With HSE06, we obtain for NaSrMg2F7 (Imma) a theoretical band gap Eg of 8.79 eV.
With r²SCAN+rVV10, we obtain for amorphous Ti63Nb24La13 oxide (remark: a learned potential made the glass) a Cahill–Pohl κ_min at room temperature of 1.0 W/mK, a high-temperature limit of the Cahill-Pohl minimum thermal conductivity of 1.2 W/mK, a longitudinal elastic wave speed of 5.70 km s⁻¹ and a vT of 3.02 km s⁻¹.
With r²SCAN+rVV10, we obtain for Pt2SbTe3 (P-3m1) a 5d orbital population per Pt atom (occupied states) of 8.8, a centroid of the occupied Pt 5d PDOS (EF = 0) of -4.07 eV, a 5s orbital population per Sb atom (occupied states) of 1.8, a centroid of the occupied Sb 5s PDOS (EF = 0) of -9.15 eV, a 5p orbital population per Sb atom (occupied states) of 3.3 and a centroid of the occupied Sb 5p PDOS (EF = 0) of -3.12 eV.
With r²SCAN+rVV10, we obtain for C20H32MnN6O12 (P-1) an E_form of -0.51 eV atom⁻¹.